Calculated properties

r2SCAN meta-GGA run on AgY3Mg2 [P4/mmm], same cell size and shape as Mg2Sc3Ag finished: phonon-limited basal-plane resistivity at 300 K = 34.47 μΩ·cm, phonon-limited resistivity along the c axis at 300 K = 52.97 μΩ·cm, electron-phonon interaction constant lambda = 0.338, electronic mean free path ℓ at 300 K = 4.996 nm
r2SCAN meta-GGA run on Ni4Pt3Co2Mn3 [P4mm], Ag replacing Ni (AgNi) (next to 4 Mn, 4 Ni and 4 Pt), 6.25% Ag-doped finished: lattice parameter a = 3.770 Å, lattice constant c = 10.88 Å, mean dopant–neighbour distance over the 12 closest atoms = 2.688 Å, lattice volume change on a per-atom basis = 1.010 %
HSE06 with spin–orbit coupling run on Ca2P2Se6 [P2_1/c], holes finished: Seebeck coefficient at 900 K and a carrier concentration of 1e+18 cm⁻³ = 774 μV K⁻¹, Seebeck coefficient at 900 K and a carrier concentration of 1e+19 cm⁻³ = 575 μV K⁻¹, Seebeck coefficient at 900 K and a carrier concentration of 1e+20 cm⁻³ = 377 μV K⁻¹, Seebeck coefficient at 900 K and a carrier concentration of 1e+21 cm⁻³ = 177 μV K⁻¹
HSE06 hybrid DFT run on V2Ba2O7(010) surface [P-1], terminated by O over VO, from the bulk band edges finished: conduction band minimum below the vacuum level = 2.75 eV
r²SCAN with spin–orbit coupling run on Rh5TiZr6 [Immm] finished: spin contribution to the magnetization = 0.14 T
r2SCAN meta-GGA run on D019 SnFe3 [P6_3/mmc], +1.8% shear deformation between [11-20] and [0001] finished: lowest optical phonon frequency at Γ (imaginary shown as negative) = 100.9 cm-1
r²SCAN+rVV10 with HSE06 band edges run on Y2SiO5(−111) with a W(110) overlayer finished: electron injection barrier = 2.22 eV
r²SCAN+U and HSE06 run on SnFeZnLaO6 [Pc] finished: largest squared electromechanical coupling factor for thickness-shear vibration = 8.8 %, maximum effective transverse piezoelectric coefficient e31,f = 1.69 C/m², max. energy harvesting FoM = 16.5 GPa
OFR2 run on HfZrGa2Sn4 [Cmme], 2 + 2 superlattice (remark: doubtful: it includes the strain energy of another functional's geometry) finished: enthalpy of formation = -0.15 eV/atom
r²SCAN+U run on ScNi2ErO5 [P2_1/c] (remark: 4f moments left out) finished: largest site-resolved magnetic moment = 1.68 μ_B, spontaneous magnetization = 0.00 T, energy of the lowest non-ferromagnetic order relative to the ferromagnetic state = -46 meV per magnetic atom
r2SCAN meta-GGA run on YbAg2Si2 [I4/mmm] finished: K0 = 93 GPa
r2SCAN meta-GGA run on TiZrPb2O6 [I4mm] (remark: has imaginary modes) finished: phonon cutoff frequency = 809 cm-1
MGGAC run on ScCaS2 [R-3m] finished: D(E) averaged from about 0.4 eV below to about 0.4 eV above EF = 0.408 states/eV per atom
r2SCAN meta-GGA run on Zr2CoGa8 [P4/mmm], (113) surface, no spin finished: surface formation energy = 0.93 J m⁻²
r2SCAN meta-GGA run on Ti3As [I-4] finished: K0 = 140 GPa
DFT-LDA run on Pd3Ti [Pmmn] finished: computed bandgap = 0.00 eV